Simulation summary

At the r2SCAN level, FeTaS4 (P-6m2) (remark: another spin order may be lower) shows a magnetic moment per formula unit of 1.64 μB. At the r2SCAN+rVV10 level, V4Cd5O12 (C2/c) (remark: another spin order may be lower) shows a magnetic moment per formula unit of 6.00 μB. At the PBE level, trigonal Ac<sub>2</sub>O<sub>2</sub>Se (P-3m1) shows a magnetic moment per formula unit of 0.00 μB. At the r2SCAN+rVV10 level, triclinic PdZrF<sub>8</sub> (P-1) shows a magnetic moment per formula unit of 0.00 μB.